Ga$_{5}$Al$_{2}$ (space group C2/c, monoclinic) by DFT-r2SCAN -> L* value 93, a* 0.00, b* value -2, chroma in the CIE L*a*b* colour space 2
La$_{2}$Ir$_{3}$PtAl$_{4}$ (space group P$\bar{4}$m2, tetragonal) by DFT-r2SCAN -> L* value 76, a* 2, b* value -6, chroma in the CIE L*a*b* colour space 6
HfZrCSb (space group P$\bar{6}$m2, hexagonal) by DFT-r2SCAN -> L* value 77, a* 5, b* value 8, chroma in the CIE L*a*b* colour space 10
BaRhCu (space group P$\bar{6}$m2, hexagonal) by DFT-r2SCAN -> L* value 73, a* 1, b* value 0.00, chroma in the CIE L*a*b* colour space 1
CaLa$_{4}$Ag$_{5}$ (space group P4/mmm, tetragonal) by DFT-r2SCAN -> L* value 77, a* -4, b* value 7, chroma in the CIE L*a*b* colour space 8
Sr$_{5}$Ga$_{4}$ (space group C2/m, monoclinic) by DFT-r2SCAN -> L* value 76, a* 2, b* value 3, chroma in the CIE L*a*b* colour space 4
SrLa7 (space group Fm-3m) by DFT-r2SCAN -> L* value 86, a* 1, b* value -2, chroma in the CIE L*a*b* colour space 2
Ca$_{7}$SnGe$_{2}$N$_{2}$ (space group Cmmm, orthorhombic) by DFT-r2SCAN -> L* value 67, a* 0.00, b* value -1, chroma in the CIE L*a*b* colour space 1
LaRh$_{3}$SiB (space group Cmcm, orthorhombic) by DFT-r2SCAN -> L* value 75, a* 2, b* value 0.00, chroma in the CIE L*a*b* colour space 2
K$_{3}$AgAu$_{2}$Cl$_{9}$ (space group P$\bar{3}$m1, trigonal) by r2SCAN+rVV10 -> L* value 56, a* 24, b* value 63, chroma in the CIE L*a*b* colour space 67
Ba$_{2}$YPd$_{3}$Sb$_{4}$ (space group P$\bar{4}$m2, tetragonal) by r2SCAN+rVV10 -> L* value 66, a* 0.00, b* value -6, chroma in the CIE L*a*b* colour space 6
W$_{7}$Mo$_{5}$ (space group Cmmm, orthorhombic) by DFT-r2SCAN -> L* value 80, a* 0.00, b* value 2, chroma in the CIE L*a*b* colour space 2
BaPd2Sb2 (space group P4/nmm) by DFT-r2SCAN -> L* value 71, a* 14, b* value 21, chroma in the CIE L*a*b* colour space 25
half-Heusler VFeSb by DFT-r2SCAN -> L* value 74, a* 0.00, b* value -7, chroma in the CIE L*a*b* colour space 7
BaMgAu$_{4}$Sn$_{2}$ (space group R$\bar{3}$m, rhombohedral) by DFT-r2SCAN -> L* value 82, a* 4, b* value 0.00, chroma in the CIE L*a*b* colour space 4
silver(I) telluride (space group P42$_{1}$2, tetragonal) by r2SCAN+rVV10 -> L* value 71, a* -1, b* value -8, chroma in the CIE L*a*b* colour space 8